At the DFT-r2SCAN level, monoclinic YSc₅S₆ [C2/m] shows a distance to the convex hull of 25 meV per atom, an energy of cohesion of 5.62 eV atom⁻¹, a DOS(EF) of 0.49 per eV per atom, an unrenormalised electronic heat capacity coefficient of 13.9 mJ/(mol K²) and a crystal density of 3.83 g/cc.

At the DFT-r2SCAN level, tetragonal HfTiPd₂Cu₂Al₂ [P-4m2] shows a distance to the convex hull of 11 meV per atom, an energy of cohesion of 4.86 eV atom⁻¹, a DOS(EF) of 0.42 per eV per atom, an unrenormalised electronic heat capacity coefficient of 7.92 mJ/(mol K²), a crystal density of 8.65 g/cc and a formation energy with SOC of -0.581 eV atom⁻¹.

At the DFT-r2SCAN level, orthorhombic Zr₃Zn₂Al [Cmmm] shows a distance to the convex hull of 71 meV per atom, an energy of cohesion of 4.27 eV atom⁻¹, a DOS(EF) of 0.56 per eV per atom, an unrenormalised electronic heat capacity coefficient of 7.86 mJ/(mol K²) and a crystal density of 6.39 g/cc.

According to DFT-r2SCAN, triclinic ScAu₈Ga₂ [P-1] has a distance to the convex hull of 58 meV per atom, an energy of cohesion of 3.66 eV atom⁻¹, a DOS(EF) of 0.29 per eV per atom, an unrenormalised electronic heat capacity coefficient of 7.5 mJ/(mol K²), a crystal density of 15.27 g/cc and a formation energy with SOC of -0.301 eV atom⁻¹.

According to DFT-r2SCAN, La3In4Ga2 [C2/m] has a distance to the convex hull of 36 meV per atom, an energy of cohesion of 3.69 eV atom⁻¹, a DOS(EF) of 0.52 per eV per atom, an unrenormalised electronic heat capacity coefficient of 10.89 mJ/(mol K²) and a crystal density of 6.72 g/cc.

According to DFT-r2SCAN, SrRhAl2 [Cmcm] has a distance to the convex hull of 31 meV per atom, an energy of cohesion of 4.29 eV atom⁻¹, a DOS(EF) of 0.49 per eV per atom, an unrenormalised electronic heat capacity coefficient of 4.60 mJ/(mol K²) and a crystal density of 4.60 g/cc.

At the DFT-r2SCAN level, hexagonal Sn₂TaNbS₄ [P-6m2] shows a distance to the convex hull of 1 meV per atom, an energy of cohesion of 5.06 eV atom⁻¹, a DOS(EF) of 0.27 per eV per atom, an unrenormalised electronic heat capacity coefficient of 5.04 mJ/(mol K²), a crystal density of 6.30 g/cc and a formation energy with SOC of -0.960 eV atom⁻¹.

At the DFT-r2SCAN level, HfBe13 [Fm-3c] shows a distance to the convex hull of 0.0 meV per atom, an energy of cohesion of 4.17 eV atom⁻¹, a DOS(EF) of 0.18 per eV per atom, an unrenormalised electronic heat capacity coefficient of 6.0 mJ/(mol K²), a crystal density of 3.99 g/cc and a formation energy with SOC of -0.186 eV atom⁻¹. In experiments on it, the density is 3.93 g/cm³ (cubic, theoretical density).

At the DFT-r2SCAN level, tetragonal Sr₅Ga₂As [I4/mcm] shows a distance to the convex hull of 53 meV per atom, an energy of cohesion of 2.82 eV atom⁻¹, a DOS(EF) of 0.42 per eV per atom, an unrenormalised electronic heat capacity coefficient of 7.84 mJ/(mol K²) and a crystal density of 4.09 g/cc.

At the DFT-r2SCAN level, monoclinic Ba₄InSn [C2/c] shows a distance to the convex hull of 83 meV per atom, an energy of cohesion of 2.82 eV atom⁻¹, a DOS(EF) of 0.41 per eV per atom, an unrenormalised electronic heat capacity coefficient of 5.82 mJ/(mol K²), a crystal density of 4.36 g/cc and a formation energy with SOC of -0.524 eV atom⁻¹.

At the r2SCAN+U level, orthorhombic Sr₃AgFe₂O₈ [Pmm2] shows a distance to the convex hull of 24 meV per atom, a DOS(EF) of 0.11 per eV per atom, an unrenormalised electronic heat capacity coefficient of 3.6 mJ/(mol K²) and a crystal density of 5.66 g/cc.

At the DFT-r2SCAN level, monoclinic Ca₂Au₃Zn₂ [C2/m] shows a distance to the convex hull of 37 meV per atom, an energy of cohesion of 3.10 eV atom⁻¹, a DOS(EF) of 0.49 per eV per atom, an unrenormalised electronic heat capacity coefficient of 8.05 mJ/(mol K²), a crystal density of 9.26 g/cc and a formation energy with SOC of -0.624 eV atom⁻¹.

At the DFT-r2SCAN level, triclinic Ti₁₃Fe₂ [P-1] shows a distance to the convex hull of 113 meV per atom, an energy of cohesion of 4.63 eV atom⁻¹, a DOS(EF) of 0.97 per eV per atom, an unrenormalised electronic heat capacity coefficient of 34.4 mJ/(mol K²) and a crystal density of 4.98 g/cc.

At the DFT-r2SCAN level, SrCu2GeP [I4mm] shows a distance to the convex hull of 35 meV per atom, an energy of cohesion of 3.91 eV atom⁻¹, a DOS(EF) of 0.23 per eV per atom, an unrenormalised electronic heat capacity coefficient of 2.75 mJ/(mol K²) and a crystal density of 6.06 g/cc.

According to DFT-r2SCAN, YPd2Pt3 [P6/mmm] has a distance to the convex hull of 37 meV per atom, an energy of cohesion of 5.57 eV atom⁻¹, a DOS(EF) of 0.76 per eV per atom, an unrenormalised electronic heat capacity coefficient of 10.74 mJ/(mol K²), a crystal density of 13.73 g/cc and a formation energy with SOC of -0.669 eV atom⁻¹.

According to DFT-r2SCAN, orthorhombic PtGa₂Al₆ [Immm] has a distance to the convex hull of 24 meV per atom, an energy of cohesion of 4.00 eV atom⁻¹, a DOS(EF) of 0.22 per eV per atom, an unrenormalised electronic heat capacity coefficient of 4.77 mJ/(mol K²), a crystal density of 5.13 g/cc and a formation energy with SOC of -0.343 eV atom⁻¹.

At the DFT-r2SCAN level, tetragonal TiFe₆Ga [P4/mmm] shows a distance to the convex hull of 67 meV per atom, an energy of cohesion of 4.52 eV atom⁻¹, a DOS(EF) of 0.43 per eV per atom, an unrenormalised electronic heat capacity coefficient of 8.16 mJ/(mol K²) and a crystal density of 7.60 g/cc.

According to DFT-r2SCAN, Ti2Pd5Pt [Pbam] has a distance to the convex hull of 11 meV per atom, an energy of cohesion of 5.15 eV atom⁻¹, a DOS(EF) of 0.29 per eV per atom, an unrenormalised electronic heat capacity coefficient of 5.36 mJ/(mol K²), a crystal density of 11.54 g/cc and a formation energy with SOC of -0.702 eV atom⁻¹.

At the DFT-r2SCAN level, tetragonal Sr₂CaCu₂ [P4/mbm] shows a distance to the convex hull of 71 meV per atom, an energy of cohesion of 2.69 eV atom⁻¹, a DOS(EF) of 0.62 per eV per atom, an unrenormalised electronic heat capacity coefficient of 7.30 mJ/(mol K²) and a crystal density of 3.78 g/cc.

According to DFT-r2SCAN, tetragonal Mg₃VAu₁₂ [P4/mmm] has a distance to the convex hull of 53 meV per atom, an energy of cohesion of 3.47 eV atom⁻¹, a DOS(EF) of 0.42 per eV per atom, an unrenormalised electronic heat capacity coefficient of 16.0 mJ/(mol K²), a crystal density of 14.94 g/cc and a formation energy with SOC of -0.299 eV atom⁻¹.

According to DFT-r2SCAN, hexagonal Gd₅Ge₃C [P6₃/mcm] has a distance to the convex hull of 39 meV per atom, an energy of cohesion of 5.14 eV atom⁻¹, a DOS(EF) of 0.63 per eV per atom, an unrenormalised electronic heat capacity coefficient of 13.32 mJ/(mol K²) and a crystal density of 8.06 g/cc.

According to DFT-r2SCAN, tetragonal Zr₆AuAl [P4/mmm] has a distance to the convex hull of 47 meV per atom, an energy of cohesion of 5.44 eV atom⁻¹, a DOS(EF) of 0.81 per eV per atom, an unrenormalised electronic heat capacity coefficient of 15.20 mJ/(mol K²), a crystal density of 7.66 g/cc and a formation energy with SOC of -0.308 eV atom⁻¹.

According to DFT-r2SCAN, YIr6Ge4 [P-6m2] has a distance to the convex hull of 3 meV per atom, an energy of cohesion of 6.21 eV atom⁻¹, a DOS(EF) of 0.32 per eV per atom, an unrenormalised electronic heat capacity coefficient of 8.2 mJ/(mol K²), a crystal density of 14.78 g/cc and a formation energy with SOC of -0.506 eV atom⁻¹.

According to DFT-r2SCAN, tetragonal La₆ZnGa [I4/mmm] has a distance to the convex hull of 11 meV per atom, an energy of cohesion of 3.76 eV atom⁻¹, a DOS(EF) of 0.72 per eV per atom, an unrenormalised electronic heat capacity coefficient of 13.52 mJ/(mol K²) and a crystal density of 6.17 g/cc.

According to DFT-r2SCAN, orthorhombic IrZnIn [Imma] has a distance to the convex hull of 21 meV per atom, an energy of cohesion of 3.94 eV atom⁻¹, a DOS(EF) of 0.28 per eV per atom, an unrenormalised electronic heat capacity coefficient of 2.01 mJ/(mol K²), a crystal density of 10.72 g/cc and a formation energy with SOC of -0.257 eV atom⁻¹.

At the DFT-r2SCAN level, hexagonal Sc₃Pd₃Al₂ [P6₃/mcm] shows a distance to the convex hull of 44 meV per atom, an energy of cohesion of 4.80 eV atom⁻¹, a DOS(EF) of 0.65 per eV per atom, an unrenormalised electronic heat capacity coefficient of 12.24 mJ/(mol K²) and a crystal density of 5.99 g/cc.

At the DFT-r2SCAN level, tetragonal Ca₂Pt₄AgSi₃ [P-4m2] shows a distance to the convex hull of 82 meV per atom, an energy of cohesion of 5.23 eV atom⁻¹, a DOS(EF) of 0.50 per eV per atom, an unrenormalised electronic heat capacity coefficient of 11.7 mJ/(mol K²), a crystal density of 9.65 g/cc and a formation energy with SOC of -0.834 eV atom⁻¹.

At the DFT-r2SCAN level, tetragonal Hf₂Cd [I4/mmm] shows a distance to the convex hull of 0.0 meV per atom, an energy of cohesion of 4.69 eV atom⁻¹, a DOS(EF) of 0.54 per eV per atom, an unrenormalised electronic heat capacity coefficient of 3.84 mJ/(mol K²), a crystal density of 12.03 g/cc and a formation energy with SOC of -0.091 eV atom⁻¹.

At the DFT-r2SCAN level, tetragonal VNiZn₂ [P4/mmm] shows a distance to the convex hull of 23 meV per atom, an energy of cohesion of 3.24 eV atom⁻¹, a DOS(EF) of 0.25 per eV per atom, an unrenormalised electronic heat capacity coefficient of 2.40 mJ/(mol K²) and a crystal density of 7.79 g/cc.

According to DFT-r2SCAN, orthorhombic Ba₃Ga₅ [Cmcm] has a distance to the convex hull of 31 meV per atom, an energy of cohesion of 3.06 eV atom⁻¹, a DOS(EF) of 0.44 per eV per atom, an unrenormalised electronic heat capacity coefficient of 8.40 mJ/(mol K²) and a crystal density of 5.42 g/cc.

At the DFT-r2SCAN level, tetragonal ScCr₂Al₄ [I4/mmm] shows a distance to the convex hull of 65 meV per atom, an energy of cohesion of 3.92 eV atom⁻¹, a DOS(EF) of 0.41 per eV per atom, an unrenormalised electronic heat capacity coefficient of 6.86 mJ/(mol K²) and a crystal density of 3.80 g/cc.

At the DFT-r2SCAN level, rhombohedral Pu₃PO₃ [R-3] shows a distance to the convex hull of 69 meV per atom, an energy of cohesion of 5.90 eV atom⁻¹, a DOS(EF) of 0.56 per eV per atom, an unrenormalised electronic heat capacity coefficient of 9.31 mJ/(mol K²), a crystal density of 10.08 g/cc and a formation energy with SOC of -2.791 eV atom⁻¹.